Y₄PdZn in F-43m, #216 by r2SCAN => number of electrons per f.u. not assigned to any atom 0.41
Sc₄MgRh in F-43m, #216 by r2SCAN => number of electrons per f.u. not assigned to any atom 0.48
LaMg₃In₂ in Immm, #71 by r2SCAN => number of electrons per f.u. not assigned to any atom 0.08
BaSr₃Ni in Pm-3m, #221 by r2SCAN => number of electrons per f.u. not assigned to any atom 0.12
Y3MgZn in Cmcm by r2SCAN => number of electrons per f.u. not assigned to any atom 0.15
CoBe₄Ga in F-43m, #216 by r2SCAN => number of electrons per f.u. not assigned to any atom 4.07
Sc₃Se in Pnma, #62 by r2SCAN => number of electrons per f.u. not assigned to any atom 0.30
Ba₉In₃N₂ in P-3m1, #164 by r2SCAN => number of electrons per f.u. not assigned to any atom 0.18
Y₁₅Si₉C in P6₃mc, #186 by r2SCAN => number of electrons per f.u. not assigned to any atom 0.38